Ni₂PdGa₂ (space group P4/mbm, No. 127) by DFT-r2SCAN => product of resistivity and electron mean free path along the least favourable axis 13.6 ×10⁻¹⁶ Ω m²
Pd₇Al₃ (space group C2/m, No. 12) by DFT-r2SCAN => plasma frequency 4.22 eV, square root of the mean-square Fermi velocity 5.77 ×10⁵ m/s, ρ0λ product 17.1 ×10⁻¹⁶ Ω m², smallest principal plasma frequency 3.45 eV, ωp,max 4.80 eV, product of bulk resistivity and mean free path (ρ0λ) along the optimal axis 14.2 ×10⁻¹⁶ Ω m²
LaTiAsO₂ (space group Cmcm, No. 63) by DFT-r2SCAN => average vibrational frequency of the lanthanum atoms 132 cm⁻¹, average vibrational frequency of the titanium atoms 223 cm⁻¹, average vibrational frequency of the arsenic atoms 169 cm⁻¹, average vibrational frequency of the oxygen atoms 376 cm⁻¹
ordered AlP₀.₈₇₅As₀.₁₂₅ (space group Fmm2, No. 42) by MACE-MPA-0+D3(BJ) (machine-learned potential) => formation energy from the elements -0.6 eV per atom
H2S (space group Pbcm) by DFT-HSE06 => calculated minimum vertical gap between the valence and conduction bands 5.71 eV, calculated band gap with SOC 5.68 eV
MgFeCrO₄ (space group P4₁22, No. 91) by r2SCAN+U => net magnetic moment μ 0.3 μ_B/atom
Cd₄Hg₃Se₃Te₄ (space group R3m, No. 160) by PET-OMAD-S (machine-learned potential) => elastic tensor component C44 10.96 GPa, isotropic Poisson ratio (VRH) 0.368, longitudinal sound speed in the polycrystalline material 3.033 km s⁻¹, transverse acoustic velocity vT in polycrystalline form 1.384 km s⁻¹, Debye temperature from elastic constants 146.7 K
Cu₂CdSnS₂Te₂ (space group Fmm2, No. 42), at 2 GPa by DFT (LDA) (remark: without LO-TO splitting) => highest optical phonon frequency at Γ 302 cm⁻¹
MgVRh₂ (space group Fm3̄m, No. 225) by DFT-r2SCAN => net magnetic moment μ 0.0 μ_B/atom
Y₅In₂Ga (space group Pbam, No. 55) by DFT-r2SCAN => spectral extent of optical hyperbolicity 0.00 eV, absorptive part ε2 of the interband dielectric function averaged from 800 to 2500 nm 35
hydroxylborite (Mg₃(BO₃)(OH)₃) by r2SCAN + spin-orbit coupling => energy separation of the spin-split valence bands 0.00 meV, valence-band spin-splitting constant 0.00 eV Å, magnitude of the conduction-band spin splitting 0.00 meV, spin-splitting parameter α of the conduction band 0.00 eV Å
TiV3B4 (space group Pmm2) by DFT-r2SCAN => imaginary dielectric function ε2 (interband only) at 3 eV 18, imaginary dielectric function ε2 (interband only) at 5 eV 11
Y₆SnTe₂Se₃ (space group C2/m, No. 12) by r2SCAN+rVV10 => average volume per atom 26 Å3/atom
La₄Ni₃Pb₄ (space group R3, No. 146) by DFT-r2SCAN (remark: metallic, and in good metals electrons carry most of the heat) => bulk modulus divided by modulus of rigidity 2.98, vl 2.94 km s⁻¹, transverse sound velocity 1.41 km s⁻¹, Debye sound velocity vD 1.59 km s⁻¹, Debye characteristic temperature 159 K, κph,min 0.36 W m⁻¹ K⁻¹
BaTaSbO6 (space group P-31c), at 300 K by DFT-r2SCAN => a-axis lattice thermal conductivity of a single 100 nm grain 4.2 W m⁻¹ K⁻¹, phonon thermal conductivity in the b direction inside one 100 nm grain 4.2 W m⁻¹ K⁻¹, intragranular κ_lat along the c axis (grain size 100 nm) 1.7 W m⁻¹ K⁻¹
monoclinic As₂Te₃ (100) on cubic SrTiO₃ (100) by r2SCAN+rVV10 => ideal work of separation (W_sep) 0.29 J m-2, shortest nearest-neighbor distance across the interface 2.98 Å, interface dipole (ID) -0.49 eV
TaWMo2P4 (space group Fmm2) by DFT-PBEsol => lowest Γ-point phonon frequency excluding acoustic modes (imaginary reported as negative) 107.9 cm⁻¹, electron-phonon coupling strength λ 0.273, average distance an electron travels between collisions at 300 K 8.527 nm
CuCdGaS₃ (space group Cm, No. 8), Li_Cd defect, under the most favorable growth conditions for the defect by r2SCAN with HSE06 band edges => energy of defect formation with the Fermi level at the gap centre -0.08 eV
La₂GeI₂ (space group P3̄m1, No. 164), hole carriers by HSE06 + spin-orbit coupling => largest ratio of power factor to scattering time at 300 K 38 ×10¹⁰ W/(m K² s), largest ratio of power factor to scattering time at 600 K 59 ×10¹⁰ W/(m K² s), largest ratio of power factor to scattering time at 900 K 65 ×10¹⁰ W/(m K² s)
WCo₅PtAl (space group Amm2, No. 38) by DFT-PBEsol => average volume per atom 12 Å3/atom
Hg3Se2Cl2 (space group I213) by DFT-r2SCAN (remark: signs depend on the cell's orientation) => frequency-doubling coefficient d14 -0.77 pm/V
Ba₄PuNb₃O₁₂ (space group Im3̄m, No. 229) by r2SCAN+U => largest spin magnetic moment in an atom-centered sphere 4.12 μB
ordered GaSe₀.₅S₀.₅ (space group Pm, No. 6), ultrathin sheet, layer number N = 1 by DFT (LDA) => directionally averaged hole effective mass (harmonic mean) 3.008 mₑ
Y4Al2O9 (space group P21/c), Y vacancy, site 4e at 0.34 0.13 0.94 by r2SCAN with HSE06 band edges (remark: further charges may be stable) => FWHM at 300 K of the luminescence from electron capture by a centre of charge -2 0.70 eV